According to r2SCAN meta-GGA, monoclinic RbRe$_3$As$_2$ (C2/m) (remark: with spin-orbit coupling) has an energy above competing phases of 47 meV/atom.

At the r2SCAN+rVV10 level, trigonal BaSe$_3$S$_4$ (P3) shows an energy above competing phases of 81 meV/atom.